{"compound": "Tb2Ir2Ge", "space_group": "C2/c", "method": "r2SCAN", "remark": "4f moments left out", "net magnetic moment [μB per formula unit]": 0.00}